Computed values

Within r2SCAN with the gap of HSE06, with independent particles, Mg2Cd2Te3I2 (I-4m2, no. 119) (gap: HSE06, wavelength: 201, period: 104, width: 31, height: 156) is found to have a film's refractive index n at 201 nm of 2.21 and a film's extinction coefficient k at 201 nm of 1.61.